Computed values

## WC-terminated W₂C(110) covered by Au(111)
r2SCAN+rVV10 results
interface separation energy: 2.77 J m⁻²
work of adhesion (capped at twice the metal surface energy): 2.45 J m⁻²
θc: 0 degrees
metal–substrate distance: 1.73 Å

## P6₃/mmc V₂GaC(0001)/P2₁/c La₂SiO₅(100) interface
r2SCAN+rVV10 results
remark: this method failed a lab check: work of separation
work of separation per unit area: 1.56 J m⁻²

## Fm-3m TaC(100) on P63/mmc Lu(0001)
r2SCAN+rVV10 results
work of separation per unit area: 3.22 J m⁻²
minimum atom–atom distance between film and substrate: 2.38 Å
contact potential difference Φ(TaC) − Φ(Lu): 0.0558 eV

## P3̄m1 Ba₅Ta₄O₁₅(0001)/P3̄m1 Mg₃Nb₆O₁₁(0001) interface
r2SCAN+rVV10 results
work of separation per unit area: 2.01 J m⁻²
minimum atom–atom distance between film and substrate: 2.00 Å
interfacial dipole: -1.29 eV

## bilayer VI2
r2SCAN+rVV10 results
separation energy per unit area: 0.208 J m⁻²
interlayer shear force constant per unit area: 10.0 GPa/nm
vdW gap between facing atomic planes: 3.53 Å

## P4₂/mnm TiO₂(100)/P2₁3 FeSi(100) interface
r2SCAN+rVV10 results
work of separation per unit area: 1.38 J m⁻²
minimum atom–atom distance between film and substrate: 1.74 Å
interfacial dipole: 0.66 eV

## P4̄m2 CdZnTe₂(112) [zincblende (110)]/I4̄2d AgAlSe₂(101) interface
r2SCAN+rVV10 results
work of separation per unit area: 0.514 J m⁻²
minimum atom–atom distance between film and substrate: 2.46 Å
interfacial dipole: -0.268 eV

## Pnma Li₃PO₄(100)/I4/mmm Ca₄Bi₂O(001) interface
r2SCAN+rVV10 results
work of separation per unit area: 0.833 J m⁻²
minimum atom–atom distance between film and substrate: 2.41 Å
interfacial dipole: -1.28 eV